Computed values

Q: What does HSE06 hybrid DFT give for AgVF6 [P42/mcm]?
A: The optical dielectric constant is 3.14, the refractive index (RI) is 1.77, the double refraction is 0.010, the electronic zero-frequency reflectivity R(0) is 0.077 and the electronic polarizability volume is 10.4 Å³ per formula unit.

Task: estimate the SCAN result for LaLuAl₂O₆ [R32].
Answer: reciprocal of the direction-averaged inverse hole effective mass 0.975 mₑ

Task: estimate the HSE06 hybrid DFT result for CaNb(BO₃)₂ [R-3].
Answer: theoretical direct band gap 2.17 eV

Q: What does r2SCAN meta-GGA give for Nb₃In [Cmcm]?
A: The E_f is -0.07 eV atom⁻¹.